Simulation summary

With r2SCAN+rVV10, we obtain for SmBi (Fm-3m, cubic) an interband part of Im ε(ω) at a photon energy of 0.5 eV of 4.6, an interband part of Im ε(ω) at a photon energy of 0.75 eV of 7.6, an interband part of Im ε(ω) at a photon energy of 1 eV of 17, an interband part of Im ε(ω) at a photon energy of 1.25 eV of 15, an interband part of Im ε(ω) at a photon energy of 1.5 eV of 13 and an interband part of Im ε(ω) at a photon energy of 2 eV of 12.
With DFT-r2SCAN, we obtain for RuSbTe (Pmn2_1, orthorhombic) an interband part of Im ε(ω) at a photon energy of 3 eV of 21 and an interband part of Im ε(ω) at a photon energy of 5 eV of 12.